SrMg$_2$CoH$_8$ (P$\bar{3}$m1) by DFT-r2SCAN => cell volume V 113.2 Å³, number of atoms in the cell 12
ScLuO$_3$ (R3) by DFT-PBE => unit-cell volume (hexagonal axes) 776.3 Å³, number of formula units Z 12
Ba$_2$ZrTiO$_6$ (P4/mmm) by DFT-PBEsol => volume of the unit cell 135.9 Å³, number of formula units Z 1, volume per atom 13.59 Å³
Sr$_2$Ni$_3$PtSn$_4$ (P$\bar{4}$m2) by DFT-r2SCAN => cell volume V (Z = 1) 213.1 Å³
In3Cu5O4 (C2/m) by DFT-PBE => volume of the unit cell (Z = 2) 409.5 Å³
MgCo$_2$B$_2$ (I4/mmm) by MACE-MPA-0 (machine-learned potential) => unit-cell volume 97.16 Å³, number of formula units Z 2
Sc3Ru2Ga (P4/mmm) by DFT-r2SCAN => volume of the conventional unit cell 102.8 Å³, number of formula units Z 1
ZrVSiGe (Pmm2) by PET-OMat-S (machine-learned potential) => unit cell volume 131.9 Å³, number of formula units Z 2, volume per atom 16.48 Å³